YSn2 (#63) was studied in DFT (r2SCAN), where its phonon free energy Fph(50 K) equals 20 meV atom⁻¹, its phonon free energy Fph(100 K) equals 13 meV atom⁻¹, its phonon free energy Fph(200 K) equals -14 meV atom⁻¹, its phonon free energy Fph(298 K) equals -52 meV atom⁻¹, its phonon free energy Fph(600 K) equals -215 meV atom⁻¹ and its phonon free energy Fph(1000 K) equals -491 meV atom⁻¹.
Within DFT (r2SCAN), LiTl3F6 (#225) is found to have a phonon free energy Fph(50 K) of 31 meV atom⁻¹, a phonon free energy Fph(100 K) of 25 meV atom⁻¹, a phonon free energy Fph(200 K) of 0.0 meV atom⁻¹, a phonon free energy Fph(298 K) of -34 meV atom⁻¹, a phonon free energy Fph(600 K) of -183 meV atom⁻¹ and a phonon free energy Fph(1000 K) of -439 meV atom⁻¹.
Ir2TiAl (#139) was studied in DFT (r2SCAN), where its phonon free energy Fph(50 K) equals 37 meV atom⁻¹, its phonon free energy Fph(100 K) equals 34 meV atom⁻¹, its phonon free energy Fph(200 K) equals 17 meV atom⁻¹, its phonon free energy Fph(298 K) equals -10 meV atom⁻¹, its phonon free energy Fph(600 K) equals -133 meV atom⁻¹ and its phonon free energy Fph(1000 K) equals -356 meV atom⁻¹.
Within DFT (r2SCAN), NaTl3Cu4Te2O12 (#12) is found to have a phonon free energy Fph(50 K) of 56 meV atom⁻¹, a phonon free energy Fph(100 K) of 52 meV atom⁻¹, a phonon free energy Fph(200 K) of 37 meV atom⁻¹, a phonon free energy Fph(298 K) of 14 meV atom⁻¹, a phonon free energy Fph(600 K) of -95 meV atom⁻¹ and a phonon free energy Fph(1000 K) of -295 meV atom⁻¹.
SrGaAsO (P63mc) was studied in DFT (r2SCAN), where its phonon free energy Fph(50 K) equals 40 meV atom⁻¹, its phonon free energy Fph(100 K) equals 37 meV atom⁻¹, its phonon free energy Fph(200 K) equals 20 meV atom⁻¹, its phonon free energy Fph(298 K) equals -6 meV atom⁻¹, its phonon free energy Fph(600 K) equals -129 meV atom⁻¹ and its phonon free energy Fph(1000 K) equals -349 meV atom⁻¹.
Within DFT (r2SCAN), BeGeN2 (#122) is found to have a phonon free energy Fph(50 K) of 101 meV atom⁻¹, a phonon free energy Fph(100 K) of 101 meV atom⁻¹, a phonon free energy Fph(200 K) of 98 meV atom⁻¹, a phonon free energy Fph(298 K) of 90 meV atom⁻¹, a phonon free energy Fph(600 K) of 37 meV atom⁻¹ and a phonon free energy Fph(1000 K) of -84 meV atom⁻¹.
Within DFT (r2SCAN), Mg5ZnO6 (C2/m) is found to have a phonon free energy Fph(50 K) of 70 meV atom⁻¹, a phonon free energy Fph(100 K) of 70 meV atom⁻¹, a phonon free energy Fph(200 K) of 65 meV atom⁻¹, a phonon free energy Fph(298 K) of 53 meV atom⁻¹, a phonon free energy Fph(600 K) of -19 meV atom⁻¹ and a phonon free energy Fph(1000 K) of -170 meV atom⁻¹.
Tl2Au4S3 (#59) was studied in DFT (r2SCAN), where its phonon free energy Fph(50 K) equals 22 meV atom⁻¹, its phonon free energy Fph(100 K) equals 13 meV atom⁻¹, its phonon free energy Fph(200 K) equals -20 meV atom⁻¹, its phonon free energy Fph(298 K) equals -63 meV atom⁻¹, its phonon free energy Fph(600 K) equals -239 meV atom⁻¹ and its phonon free energy Fph(1000 K) equals -531 meV atom⁻¹.
SrAl2O(BO3)2 (#167) was studied in DFT (r2SCAN), where its phonon free energy Fph(50 K) equals 100 meV atom⁻¹, its phonon free energy Fph(100 K) equals 98 meV atom⁻¹, its phonon free energy Fph(200 K) equals 90 meV atom⁻¹, its phonon free energy Fph(298 K) equals 76 meV atom⁻¹, its phonon free energy Fph(600 K) equals 3 meV atom⁻¹ and its phonon free energy Fph(1000 K) equals -143 meV atom⁻¹.
Within DFT (r2SCAN), NaMnSb (#129) is found to have a phonon free energy Fph(50 K) of 24 meV atom⁻¹, a phonon free energy Fph(100 K) of 19 meV atom⁻¹, a phonon free energy Fph(200 K) of -5 meV atom⁻¹, a phonon free energy Fph(298 K) of -39 meV atom⁻¹, a phonon free energy Fph(600 K) of -190 meV atom⁻¹ and a phonon free energy Fph(1000 K) of -449 meV atom⁻¹.
Zr5Al3N (#193) was studied in DFT (r2SCAN), where its phonon free energy Fph(50 K) equals 41 meV atom⁻¹, its phonon free energy Fph(100 K) equals 38 meV atom⁻¹, its phonon free energy Fph(200 K) equals 24 meV atom⁻¹, its phonon free energy Fph(298 K) equals -1 meV atom⁻¹, its phonon free energy Fph(600 K) equals -117 meV atom⁻¹ and its phonon free energy Fph(1000 K) equals -330 meV atom⁻¹.
CoCrS2 (P-4m2) was studied in r²SCAN+rVV10, where its phonon free energy Fph(50 K) equals 44 meV atom⁻¹, its phonon free energy Fph(100 K) equals 42 meV atom⁻¹, its phonon free energy Fph(200 K) equals 29 meV atom⁻¹, its phonon free energy Fph(298 K) equals 6 meV atom⁻¹, its phonon free energy Fph(600 K) equals -104 meV atom⁻¹ and its phonon free energy Fph(1000 K) equals -308 meV atom⁻¹.
Within r²SCAN+rVV10, La2GeI2 (#166) is found to have a phonon free energy Fph(50 K) of 17 meV atom⁻¹, a phonon free energy Fph(100 K) of 9 meV atom⁻¹, a phonon free energy Fph(200 K) of -20 meV atom⁻¹, a phonon free energy Fph(298 K) of -62 meV atom⁻¹, a phonon free energy Fph(600 K) of -235 meV atom⁻¹ and a phonon free energy Fph(1000 K) of -524 meV atom⁻¹.
double perovskite Ca2CoTeO6 was studied in r²SCAN+U, where its phonon free energy Fph(50 K) equals 64 meV atom⁻¹, its phonon free energy Fph(100 K) equals 63 meV atom⁻¹, its phonon free energy Fph(200 K) equals 55 meV atom⁻¹, its phonon free energy Fph(298 K) equals 39 meV atom⁻¹, its phonon free energy Fph(600 K) equals -47 meV atom⁻¹ and its phonon free energy Fph(1000 K) equals -217 meV atom⁻¹.
Within r²SCAN+rVV10, In3AlSb4 (I-42m) is found to have a phonon free energy Fph(50 K) of 24 meV atom⁻¹, a phonon free energy Fph(100 K) of 18 meV atom⁻¹, a phonon free energy Fph(200 K) of -8 meV atom⁻¹, a phonon free energy Fph(298 K) of -45 meV atom⁻¹, a phonon free energy Fph(600 K) of -202 meV atom⁻¹ and a phonon free energy Fph(1000 K) of -470 meV atom⁻¹.
Within DFT (r2SCAN), HgGa4As4S (R3m) is found to have a phonon free energy Fph(50 K) of 32 meV atom⁻¹, a phonon free energy Fph(100 K) of 27 meV atom⁻¹, a phonon free energy Fph(298 K) of -25 meV atom⁻¹, a phonon free energy Fph(600 K) of -162 meV atom⁻¹ and a phonon free energy Fph(1000 K) of -404 meV atom⁻¹.